First-principles data

We ran r2SCAN meta-GGA on Ti₄NiZn₅ (P4/mmm, #123) and found that its cell volume is 146.1 Å³ and its number of atoms in the cell is 10. When ZrTc2 (Fd-3m) is calculated with r2SCAN meta-GGA, the cell volume is 408.0 Å³ and the number of atoms in the cell is 24. When La₂ZnNiS₅ (Ima2, #46) is calculated with r2SCAN+rVV10, the cell volume is 780.5 Å³ and the number of atoms in the cell is 36. When Sc₂Zn (I4/mmm, #139) is calculated with PET-OMat-S (machine-learned potential), the cell volume (6 atoms) is 126.4 Å³ and the volume per atom is 21.07 Å³. When Cd3GaSb3 (P21) is calculated with r2SCAN+rVV10, the cell volume is 413.7 Å³ and the number of atoms in the cell is 14. When SrAgZnGe₂ (I4̄m2, #119) is calculated with optPBE-vdW, the cell volume (Z = 2) is 217.8 Å³ and the volume per atom is 21.78 Å³. When HfO2 (Pmn21) is calculated with HSE06 hybrid DFT, the cell volume is 66.85 Å³ and the number of formula units Z is 2. When TaSn₂ (Fddd, #70) is calculated with DFT (PBEsol), the cell volume is 1049 Å³ and the number of atoms in the cell is 48. When HgCdTe₂ (P4̄m2, #115) is calculated with DFT-LDA, the cell volume is 135.1 Å³ and the number of atoms in the cell is 4. We ran PET-OMat-S (machine-learned potential) on Y₂CrN₃ (C2/m, #12) and found that its cell volume (12 atoms) is 156.6 Å³ and its volume per atom is 13.05 Å³. We ran PET-OMAD-S (machine-learned potential) on Mg₃Lu₄Ga (P4/mmm, #123) and found that its cell volume (8 atoms) is 188.1 Å³. We ran r2SCAN meta-GGA on Hf₃Nb₂Sb₃ (C2/m, #12) and found that its cell volume (Z = 4) is 655.0 Å³.